{"compound": "tetragonal Nb2W", "space_group": "I4/mmm", "method": "PBEsol+DMFT", "electronic heat capacity coefficient γ [mJ/(mol K²)]": 7.857}
{"compound": "a-Ge5Se85Te10", "method": "r²SCAN+rVV10", "remark": "a learned potential made the glass", "vibrational entropy at 300 K [k_B per atom]": 5.41, "zero-point energy [meV/atom]": 23.8}
{"compound": "AlAs (aluminium arsenide)", "method": "PBEsol", "mean linear thermal expansion coefficient at 300 K [10⁻⁶/K]": 3.803, "mean Grüneisen parameter at 300 K": 0.516, "heat capacity at constant pressure at 300 K [J/(mol K)]": 44.22, "entropy at 298.15 K [J/(mol K)]": 55.48, "experiment": "linear thermal expansion coefficient = 5.2 10⁻⁶/K (300 K), Grüneisen parameter = 0.66 (high-temperature value, thermal expansion), heat capacity = 10.95 cal/(mol K) (298 K), standard entropy = 60.2 J/(mol K) (cubic, 298 K)"}
{"compound": "tetragonal Mg5PdSn", "space_group": "P4/mmm", "method": "r2SCAN", "energy above hull [meV/atom]": 99, "cohesive energy [eV/atom]": 2.53, "states at Fermi level [per eV per atom]": 0.30, "unenhanced Sommerfeld coefficient [mJ/(mol K²)]": 5.04, "density [g/cm³]": 3.84, "formation energy with spin-orbit coupling [eV/atom]": -0.251}
{"compound": "Y2Au3Si", "space_group": "Pmm2", "method": "r2SCAN", "energy above hull [meV/atom]": 50, "cohesive energy [eV/atom]": 4.73, "states at Fermi level [per eV per atom]": 0.40, "unenhanced Sommerfeld coefficient [mJ/(mol K²)]": 5.70, "density [g/cm³]": 10.54, "formation energy with spin-orbit coupling [eV/atom]": -0.901}
{"compound": "monoclinic VPt2S4Te2", "space_group": "C2/m", "method": "PBEsol+DMFT", "electronic heat capacity coefficient γ [mJ/(mol K²)]": 87.138}
{"compound": "YRh2GaSi", "space_group": "P4/nmm", "system": "(100) surface, 4.1 Å film", "method": "PBEsol+DMFT", "electronic heat capacity coefficient γ [mJ/(mol K²)]": 4.965}
{"compound": "tetragonal Y5MgRh4", "space_group": "P4/mmm", "method": "r2SCAN", "energy above hull [meV/atom]": 36, "cohesive energy [eV/atom]": 5.13, "states at Fermi level [per eV per atom]": 0.55, "unenhanced Sommerfeld coefficient [mJ/(mol K²)]": 12.9, "density [g/cm³]": 6.80}
{"compound": "tetragonal La6Sn3N2", "space_group": "I4/mmm", "method": "r2SCAN", "energy above hull [meV/atom]": 0.0, "cohesive energy [eV/atom]": 5.06, "states at Fermi level [per eV per atom]": 0.14, "unenhanced Sommerfeld coefficient [mJ/(mol K²)]": 3.6, "density [g/cm³]": 6.13, "formation energy with spin-orbit coupling [eV/atom]": -1.161}
{"compound": "tetragonal BaRhSnGe", "space_group": "P4/nmm", "method": "r2SCAN", "energy above hull [meV/atom]": 104, "cohesive energy [eV/atom]": 4.33, "states at Fermi level [per eV per atom]": 0.38, "unenhanced Sommerfeld coefficient [mJ/(mol K²)]": 3.60, "density [g/cm³]": 6.60, "formation energy with spin-orbit coupling [eV/atom]": -0.672}
{"compound": "BaCa2In6O12", "space_group": "P-6", "method": "r2SCAN", "vibrational entropy (50 K) [J/(mol K)]": 32, "vibrational entropy (100 K) [J/(mol K)]": 118, "vibrational entropy (200 K) [J/(mol K)]": 304, "vibrational entropy (298 K) [J/(mol K)]": 462, "vibrational entropy (600 K) [J/(mol K)]": 790, "vibrational entropy (1000 K) [J/(mol K)]": 1048}
{"compound": "tetragonal La2Cu3AgAs4", "space_group": "P-4m2", "method": "r2SCAN", "energy above hull [meV/atom]": 78, "cohesive energy [eV/atom]": 4.11, "states at Fermi level [per eV per atom]": 0.13, "unenhanced Sommerfeld coefficient [mJ/(mol K²)]": 3.2, "density [g/cm³]": 7.54}
{"compound": "orthorhombic Rh6AuIn5", "space_group": "Cmmm", "method": "r2SCAN", "energy above hull [meV/atom]": 0.0, "cohesive energy [eV/atom]": 4.45, "states at Fermi level [per eV per atom]": 0.19, "unenhanced Sommerfeld coefficient [mJ/(mol K²)]": 5.4, "density [g/cm³]": 11.8, "formation energy with spin-orbit coupling [eV/atom]": -0.444}
{"compound": "tetragonal La3Fe2B2N3", "space_group": "I4/mmm", "method": "r2SCAN", "energy above hull [meV/atom]": 67, "cohesive energy [eV/atom]": 5.80, "states at Fermi level [per eV per atom]": 0.27, "unenhanced Sommerfeld coefficient [mJ/(mol K²)]": 6.2, "density [g/cm³]": 6.82}
{"compound": "Er3Al2", "space_group": "P42/mnm", "method": "r2SCAN", "energy above hull [meV/atom]": 12, "states at Fermi level [per eV per atom]": 0.63, "unenhanced Sommerfeld coefficient [mJ/(mol K²)]": 7.40, "density [g/cm³]": 7.43, "net moment without 4f moments [μB per formula unit]": 0.00, "experiment": "Er3Al2 (phase not stated): density = 7.339 g/cm³ (X-ray density)"}
{"compound": "a-Ni60N22Si9W9", "method": "r2SCAN", "remark": "a learned potential made the glass", "states at Fermi level [per eV per atom]": 0.66, "bare Sommerfeld coefficient [×10⁻⁴ k_B/K per atom]": 1.8}